Simulation summary

With DFT (PBE), we obtain for KLaO2 (space group R-3m, #166) a magnetic moment of 0.00 μB/formula unit.
Calculations on CrZrTaC3 (space group Imm2, #44) with r2SCAN meta-GGA (remark: another spin order may be lower) yield a total spin moment of 2.52 μB per formula unit.
Calculations on sodium yttrium carbonate (NaY(CO3)2) (space group Pmc2_1, #26) with r2SCAN meta-GGA yield a total magnetic moment per formula unit of 0.00 μB.
Calculations on MoBiF6 (space group R-3) with r2SCAN meta-GGA yield a total magnetic moment of 3.00 μB/formula unit.